- TeSe3O (P1), biaxially strained by -1% in the (010) plane: r²SCAN mean atomic volume 27.4 Å³ per atom
- cesium cerium manganese sulfide (Cs3Ce3MnS8) (R-3m): r²SCAN+rVV10 D(EF) 0.93 per eV per atom
- rubidium copper sulfide (RbCuS4) (P212121): r²SCAN formation energy -0.52 eV/atom
- potassium thallium manganese chloride (KTl3Mn2Cl9) (P-3m1): r²SCAN+U+rVV10 D(EF) 0.15 per eV per atom
- SrY2O4 (Fd-3m), interstitial Y, in the growth that favours it most: r²SCAN with HSE06 band edges (remark: further charges may be stable) ΔEf(q = +2) with the Fermi energy at the VBM -4.25 eV, ΔEf(q = -1) with the Fermi energy at the VBM 11.85 eV
- Ba2Sr2P2O (I4/mmm): r²SCAN+rVV10 and r²SCAN dimensionless Fröhlich coupling strength for electrons 1.34, polaron binding energy for electrons 41 meV, electron polaron effective mass 0.35 m0, hole polaron coupling constant (Froehlich alpha) 1.65, polaron binding energy Ep (holes) 51 meV, effective mass of the hole polaron 0.58 m0
- strontium neodymium tantalum oxide (Sr2NdTaO6) (P21/c), neodymium-on-strontium antisite (NdSr): r²SCAN with HSE06 band edges (remark: further charges may be stable) PL band width W(300 K) for hole capture by the 0 state 0.64 eV
- kesterite-type Cu2ZnGeTe4: r²SCAN+rVV10 Cu phonon band center 131 cm-1, Zn phonon band center 142 cm-1, Ge phonon band center 175 cm-1, Te phonon band center 118 cm-1
- GdIr (Cmcm), (101) surface: r²SCAN E_surf 1.27 J/m2
- lanthanum gold sulfide (LaAuS2) (Pc): r²SCAN+rVV10 me* (DOS) 0.58 m0, effective density of states for electrons at room temperature 1.1e+19 per cm³, energy difference between the first and second conduction bands 0.69 eV, effective mass of a hole (m*h) 1.1 m0, mdh* 1.1 m0, effective density of states for holes at room temperature 2.9e+19 per cm³
- Ru-Co-Ni compound Ru2Co3Ni (Pm), pressure: 3 GPa: PET-OMat-S (machine-learned potential) mean atomic volume 11.7 Å³ per atom
- Sr3Si2As4 (C2/c), electron transport: r²SCAN + SOC S (900 K, doping 1e+18 cm⁻³) -622 uV/K, S (900 K, doping 1e+19 cm⁻³) -430 uV/K, S (900 K, doping 1e+20 cm⁻³) -243 uV/K, S (900 K, doping 1e+21 cm⁻³) -86 uV/K